DFT results

Q: What does r2SCAN+rVV10 give for Y₂NbS₅ [P1, No. 1]?
A: The formation energy is -1.93 eV atom⁻¹.

Task: estimate the PBEsol result for InB4PSb2As2 [P1].
Answer: formation energy 0.21 eV atom⁻¹

Q: What does MACE-MPA-0 (machine-learned potential) give for CoSn₂ [I4/mcm, No. 140]?
A: The formation energy is -0.07 eV atom⁻¹.

Task: estimate the r2SCAN result for LiSbSe₂ [I4₁/amd, No. 141].
Answer: formation energy -0.71 eV atom⁻¹

Q: What does r2SCAN give for La6Co2Zn [Immm]?
A: The formation energy is -0.08 eV atom⁻¹.

Task: estimate the r2SCAN result for NbRu4Ga3 [Pmmm].
Answer: formation energy -0.42 eV atom⁻¹

Task: estimate the PBEsol result for Cu₂ZnSnSe₂Te₂ [P1, No. 1] (ordering with P1 symmetry, 50% of pairs unlike).
Answer: formation energy -0.21 eV atom⁻¹

Task: estimate the PBEsol result for AuAlS2 [I-42d].
Answer: formation energy -0.61 eV atom⁻¹

Task: estimate the vdW-DF-C09 result for BaIr2Ru [R3m] (remark: doubtful: it includes the strain energy of another functional's geometry).
Answer: formation energy 0.21 eV atom⁻¹

Task: estimate the r2SCAN result for LiFeI4 [I-4].
Answer: formation energy -0.85 eV atom⁻¹

Task: estimate the r2SCAN+rVV10 result for Ca₃MgBr₂Cl₆ [C2/m, No. 12].
Answer: formation energy -2.50 eV atom⁻¹

Q: What does r2SCAN give for Sc₂Co₃Al [R3̄m, No. 166]?
A: The formation energy is -0.30 eV atom⁻¹.

Task: estimate the r2SCAN result for Sc2GaN3 [P2/m].
Answer: formation energy -1.48 eV atom⁻¹

Task: estimate the r2SCAN result for K₂InPuF₈ [I4̄m2, No. 119].
Answer: formation energy -3.32 eV atom⁻¹

Task: estimate the PBE0 result for CsTmZnTe₃ [Cmcm, No. 63].
Answer: formation energy -1.30 eV atom⁻¹

Q: What does r2SCAN give for CuHg2BS4 [I-4]?
A: The formation energy is -0.31 eV atom⁻¹.

Task: estimate the PET-OMAD-S (machine-learned potential) result for HfRu₂Ge [P4/mmm, No. 123].
Answer: formation energy -0.62 eV atom⁻¹

Q: What does MACE-MPA-0 (machine-learned potential) give for BaMgBiH [P3m1, No. 156]?
A: The formation energy is -0.66 eV atom⁻¹.

Task: estimate the r2SCAN result for Mg2AgIn3 [Pmm2].
Answer: formation energy -0.07 eV atom⁻¹

Q: What does r2SCAN give for Mg₂Au₄Zn₃ [C2/m, No. 12]?
A: The formation energy is -0.36 eV atom⁻¹.

Q: What does r2SCAN give for CaIrAl₃Ga₃ [P4mm, No. 99]?
A: The formation energy is -0.49 eV atom⁻¹.

Task: estimate the r2SCAN result for MoFe₄Ge₄ [I4/m, No. 87].
Answer: formation energy 0.09 eV atom⁻¹

Q: What does r2SCAN+rVV10 give for C₁₀H₁₈Cl₃N₂O₅Tb [P1̄, No. 2]?
A: The formation energy is -0.71 eV atom⁻¹.

Task: estimate the MACE-MPA-0 (machine-learned potential) result for Fe₃Ir [P6₃/mmc, No. 194].
Answer: formation energy 0.05 eV atom⁻¹